DFT results

monoclinic RbKCuP (#11), (10-1) facet / HSE06, with the vacuum from r2SCAN+rVV10 / surface HSE06 ionisation potential (IP) for the lowest-energy facet 1.57 eV / surface electron affinity χ calculated with HSE06 -0.28 eV
trigonal Zr2N2ClF (#164), (0001) facet / HSE06, with the vacuum from r2SCAN+rVV10 / surface HSE06 ionisation potential (IP) for the lowest-energy facet 7.33 eV / surface electron affinity χ calculated with HSE06 4.34 eV